Simulation summary

## SiSn (P63mc)
PBEsol results
unit cell volume: 215.2 Å³
number of atoms in the cell: 8